Computed values

K3TeCl (P21/m, no. 11) / r²SCAN+rVV10 / volume of the conventional unit cell: 388.7 Å³ / number of atoms in the cell: 10
NaGaCl2F2 (Cmcm, no. 63) / r²SCAN / conventional cell volume (Z = 4): 473.8 Å³ / volume per atom: 19.74 Å³
IrSe2 (Pnma, no. 62) / r²SCAN / volume of the conventional unit cell (24 atoms): 475.7 Å³
AgCuAl (R3m, no. 160) / EAM (force field) / cell volume (hexagonal axes): 137.8 Å³ / number of formula units Z: 3
PtIr (R-3m, no. 166) / PBEsol / unit cell volume (hexagonal axes): 87.22 Å³ / number of formula units Z: 3
C54 TiSi2 (Fddd, no. 70) / PBE / volume of the conventional unit cell: 340.1 Å³ / number of atoms in the cell: 24
CoAu7 (I4/mmm, no. 139) / PBEsol (remark: not the ground state) / cell volume (16 atoms): 260.6 Å³
C15b ZrNi5 / optB88-vdW / unit-cell volume: 299.8 Å³ / number of atoms in the cell: 24 / volume per atom: 12.49 Å³
Y3CuAg2 (P4/mmm) / HSE06 / conventional cell volume: 139.5 Å³ / number of formula units Z: 1 / volume per atom: 23.25 Å³
ZrTaOs2Ir2 (P4/mmm) / r²SCAN / cell volume V: 188.9 Å³ / number of atoms in the cell: 12 / volume per atom: 15.74 Å³
Fe4Co3Ni (Cmmm, no. 65) / r²SCAN / cell volume V: 182.9 Å³ / number of formula units Z: 2
CaSe3 (Cmcm) / PBEsol / unit cell volume (Z = 4): 410.3 Å³
Hf3Rh4In (R-3m, no. 166) / r²SCAN / conventional cell volume (hexagonal axes, 24 atoms): 410.9 Å³
ordered W0.5Mo0.5O3 (Pm, no. 6) / rev-vdW-DF2 / unit cell volume (8 atoms): 101.8 Å³
Pd8SnAs2 (P-1) / r²SCAN / volume of the unit cell: 174.3 Å³ / number of atoms in the cell: 11 / volume per atom: 15.85 Å³
Sn3As4 (Fd-3m) / PET-MAD-S 1.6 (machine-learned potential) / cell volume V: 1511 Å³ / number of formula units Z: 8 / volume per atom: 26.98 Å³